First-principles data

With r²SCAN+SOC, we obtain for CrRh2Ir (Ama2) an orbital moment μL of Cr for spins parallel to the c axis of 0.034 μB.

With r²SCAN+SOC, we obtain for Ga2AlVO6 (C2/c) a μ_orb of V (spins ∥ b) of -0.036 μB.

With r²SCAN+SOC, we obtain for Ni2PdPt2 (C2/m) a μ_orb of Pt (spins ∥ b) of 0.101 μB.

With r²SCAN+SOC, we obtain for Mn2FePt (I-4m2) an orbital moment μL of Fe for spins parallel to the c axis of 0.056 μB, an orbital moment μL of Pt for spins parallel to the c axis of 0.037 μB and an orbital moment of Pt for a-axis magnetisation of 0.048 μB.